| Crystal | Space group | System | Functional | Result |
|---|---|---|---|---|
| La$_4$ZrN$_5$ | I4, #79 | - | DFT-r2SCAN | hull distance 19 meV atom⁻¹; cohesive energy 6.14 eV per atom; DOS at the Fermi level 0.21 per eV per atom; γ$_{band}$ 4.9 mJ/(mol K²); mass per unit volume 6.91 g cm⁻³ |
| Rh4Pt4Si3B | P-43m | element: B | a learned potential, harmonic, at constant volume, on a structure that the potential relaxed and DFT didn't | MLIP harmonic C$_V$(298 K) 268 J/(mol K) |